DFT results

With DD-r2SCANH, we obtain for SiO2 (Ibam) a calculated electronic band gap of 10.41 eV. In the lab, SiO2 (amorphous, fused silica) shows a band gap of 9.0 eV (298 K).
With DFT-HSE06, we obtain for Ti₃TaC₂Si₂ (No. 25) a volume of 13.7 Å³ per atom.
With DFT-r2SCAN, we obtain for Ca₂SiB₂O₇ (No. 113) a zz component of the B electric-field-gradient tensor in its principal axis system of -1.33 ×10²¹ V/m², an asymmetry parameter of the electric field gradient at B of 0.47, a size of the B NMR quadrupolar coupling CQ of 1.30 MHz and a B NQR frequency ν_NQR (highest line) of 0.675 MHz.
With r2SCAN+D3(BJ), we obtain for Mo3S2SeTe3 (Cm) (at 6 GPa) a lowest zone-centre optic mode frequency (negative when imaginary) of 85.58 cm^-1.